Simulation summary

vanadium aluminum carbide (V2AlC) [R-3m]; PBEsol+DMFT; γ 10.384 mJ/(mol K²); vs observed: V2AlC (MAX phase, P63/mmc): Sommerfeld coefficient 9.08 mJ/(mol K²) (low-temperature heat capacity)
CrIr3 [Pm-3m], uniaxial [111] strain of +2%; PBEsol+DMFT; γ 18.900 mJ/(mol K²)
LaCoNiAs2 [P4/nmm]; PBEsol+DMFT; γ 7.350 mJ/(mol K²)
TiNb2Ir4Al [R-3m]; PBEsol+DMFT; γ 15.984 mJ/(mol K²)
TiMoAl4(0 0 1) slab [Imma], 12.1 Å thick; PBEsol+DMFT; γ 8.928 mJ/(mol K²)
Co2PtAl3 [Cmmm]; PBEsol+DMFT; γ 7.482 mJ/(mol K²)
Hf2NbSe2Te4 [P3m1], (0001) biaxial strain, ε = +1.5%; PBEsol+DMFT; γ 11.880 mJ/(mol K²)
ZrMoSi6 [P4/mmm], on the lattice of ZrMoAl6; PBEsol+DMFT; γ 18.816 mJ/(mol K²)
VMn3 [Pm-3m]; PBEsol+DMFT; γ 25.560 mJ/(mol K²)
YCoAl2 [Cmcm]; PBEsol+DMFT; γ 9.156 mJ/(mol K²)
TaVPt6 [Cmmm], (001) biaxial strain, ε = +0.8%; PBEsol+DMFT; γ 17.016 mJ/(mol K²)
B2 RuAl [Pm-3m], -1% biaxial strain in the (110) plane; PBEsol+DMFT; γ 4.452 mJ/(mol K²)